Simulation summary

| formula | space group | functional | DOS within ~0.4 eV of EF [states/eV per atom] |
|---|---|---|---|
| B2 CuPd | Pm-3m | HSE12 | 0.200 |
| GaPtSi | P4/nmm | r²SCAN-L | 0.330 |